When CdLi$_2$O$_4$Si in Pmn2$_1$ is calculated with a calculation of effective masses (r²SCAN on HSE06's structure, without spin-orbit coupling), the distance from the electrons' edge to the other spin's is 0.00 eV, the electrons' distance to the next band at their edge is 2.34 eV, the holes' least distance to the next band, among the states near their edge is 0.00 eV, the hole mass in the lightest direction is 1.22 mₑ, the hole mass in the heaviest direction is 18.61 mₑ and the distance from the holes' edge to the other spin's is 0.00 eV.

We ran GFN1-xTB (tight binding) on Pb4STe3 in R-3m (+3% biaxial strain in the (0001) plane) and found that its energy relative to the unstrained cell is 12.31 meV/atom and its mean in-plane stress, positive in tension is 2.328 GPa.

We ran r2SCAN on Ca$_5$MnS$_6$ in C2/m and found that its elastic constant (C44) is 46.1 GPa, its elastic constant (C55) is 46.9 GPa, its elastic constant (C66) is 41.1 GPa, its elastic constant (C15) is -7.6 GPa, its elastic constant (C25) is 6.6 GPa and its elastic constant (C35) is -0.4 GPa.

When AgCl$_3$H$_4$N in P$\bar{4}$m2 is calculated with r2SCAN, the plasma frequency is 3.30 eV, the rms Fermi velocity is 6.68 ×10⁵ m/s, the resistivity times mean free path is 30.2 ×10⁻¹⁶ Ω m², the lowest plasma frequency is 3.26 eV, the highest plasma frequency is 3.39 eV and the resistivity times mean free path along best axis is 29.4 ×10⁻¹⁶ Ω m².

We ran r²SCAN+rVV10 on AuCuSe$_2$ in C2/m and found that its volume is 20 Å³ per atom.

We ran HISS+SOC on Cu$_3$S$_8$Ti$_3$ in R$\bar{3}$m and found that its calculated band gap is 0.0 eV.

We ran r2SCAN on BEu$_3$O$_9$W in P6$_3$ and found that its mean electron mass is 41.00 electron masses.

When negative charge carriers (e⁻) in O$_4$PbS in Pnma is calculated with r²SCAN with spin–orbit coupling, the Seebeck coefficient at 300 K (doping 1e+18 per cm³) is -687 μV/K, the Seebeck coefficient at 300 K (doping 1e+19 per cm³) is -489 μV/K, the Seebeck coefficient at 300 K (doping 1e+20 per cm³) is -294 μV/K and the Seebeck coefficient at 300 K (doping 1e+21 per cm³) is -116 μV/K.

We ran r2SCAN on ordered Hf$_{0.5}$Ti$_{0.5}$Pd$_2$ in Pmma (remark: doubtful: it relaxed to a cell whose proportions differ from the given one's by over 8%) and found that its volume is 16 Å³ per atom.

We ran r²SCAN+U+rVV10 on FeNbO2F4 in P21/c and found that its largest atomic moment is 4.05 μB, its magnetisation is 0.00 T and its lead of parallel spins over the best other order is -54 meV per magnetic atom.

When C$_{20}$H$_{19}$F in P$\bar{1}$ is calculated with r²SCAN+rVV10, the energy of formation is -0.1 eV per atom.

When La5Si5I3 in C2/m is calculated with r²SCAN+rVV10, the states at the Fermi level is 0.34 per eV per atom.

We ran revTPSS on GaMgPt in P$\bar{6}$m2 (remark: doubtful: the cell isn't fully relaxed) and found that its reflectance at 589 nm is 55.87 %, its refractive index at 589 nm is 3.535, its extinction coefficient at 589 nm is 3.388, its refractive index at 193 nm is 1.369 and its extinction coefficient at 193 nm is 1.976.

We ran HSE06 on a Be antisite on the Cu site (Be$_\text{Cu}$) in stannite BeCu$_2$S$_4$Sn and found that its transition level above valence band (+1/0) is 1.13 eV and its transition level below conduction band (+1/0) is 0.03 eV.

When BaCaMnS$_3$ in Cmcm is calculated with HSE06, the calculated band gap is 2.8 eV.

When Ga$_2$InPd$_2$Sr in P$\bar{3}$m1 is calculated with r2SCAN, the energy of formation is -0.6 eV per atom.

When As$_2$CuGa$_3$Te$_2$ in P$\bar{4}$m2 is calculated with r²SCAN+rVV10, the highest phonon frequency is 272 cm-1, the highest longitudinal phonon frequency at gamma is 271 cm-1, the mean phonon frequency is 158 cm-1, the Debye temperature of the mean phonon frequency is 303 K, the widest phonon gap is 0 cm-1 and the zero point energy is 29.4 meV/atom.

When Ge$_2$IrLaPd in P4/nmm is calculated with r2SCAN, the mean Bader charge (La) is 1.62 e, the mean Bader charge (Ir) is -0.88 e, the mean Bader charge (Pd) is -0.88 e and the mean Bader charge (Ge) is 0.07 e.

We ran r²SCAN+U on FeNi$_3$O$_{12}$Y$_4$ in P$\bar{1}$ and found that its plasma frequency is 1.46 eV, its rms Fermi velocity is 2.64 ×10⁵ m/s, its resistivity times mean free path is 67.8 ×10⁻¹⁶ Ω m², its lowest plasma frequency is 1.28 eV, its highest plasma frequency is 1.63 eV and its resistivity times mean free path along best axis is 53.1 ×10⁻¹⁶ Ω m².

When La$_4$O$_4$S$_2$Se in Amm2 is calculated with r2SCAN, the mean electron mass is 0.46 electron masses.

When Fe3Si in Pm-3n is calculated with r2SCAN, the permittivity at 633 nm (ε1) is 2.2 and the permittivity at 633 nm (ε2) is 29.

We ran r2SCAN on FeIrNbPt in I$\bar{4}$m2 and found that its site moments (Nb) is -0.24 μB, its site moments (Fe) is 2.99 μB, its site moments (Ir) is 0.21 μB and its site moments (Pt) is 0.07 μB.

When As$_4$Ca$_5$P$_4$ in C2/m (temp. 600 K) is calculated with r2SCAN, the frequency below which heat is carried (50%) is 59 cm-1 and the frequency below which heat is carried (90%) is 146 cm-1.

When MnScN2 in C2/m is calculated with r2SCAN, the nearest neighbours (Mn–N) is 1.98 Å and the nearest neighbours (Sc–N) is 2.16 Å.

We ran r²SCAN+U on In$_2$MnO$_5$ in Pnma and found that its largest spin moment within a sphere is 2.54 μB and its best other order less best altermagnet is -3.5 meV per magnetic atom.

We ran r2SCAN on Ag$_2$BeS$_4$Sn in I$\bar{4}$ and found that its highest polar longitudinal frequency is 532 cm-1.

We ran PBEsol on CoIrW$_2$ in I4/mmm and found that its bulk modulus is 334 GPa.

When F$_{10}$PuRb$_4$ in P4/m is calculated with r2SCAN, the distance to the next valence band of its spin is 0.00 eV and the distance to the valence top of the other spin is 0.73 eV.

We ran r2SCAN on B$_7$Nb$_3$V in Cmcm and found that its elastic constant (C44) is 212 GPa, its elastic constant (C55) is 249 GPa and its elastic constant (C66) is 240 GPa.

When B$_4$NiZr in Pbam is calculated with r2SCAN, the interband ε2 (0.5 eV) is 67, the interband ε2 (0.75 eV) is 42, the interband ε2 (1 eV) is 29, the interband ε2 (1.25 eV) is 25, the interband ε2 (1.5 eV) is 20 and the interband ε2 (2 eV) is 15.

We ran r2SCAN on CuO$_8$P$_2$Zn$_2$ in P$\bar{1}$ and found that its volume is 11 Å³ per atom.

When BaCuGe in Pnma is calculated with r2SCAN, the unscreened plasma energy of free electrons is 2.34 eV, the least unscreened plasma energy over polarisations is 0.99 eV, the lowest plasmon is 10.63 eV, the sunlight absorbed by an opaque piece is 55 %, the daylight through a 10 nm film is 37 % and the width of hyperbolic range is 0.15 eV.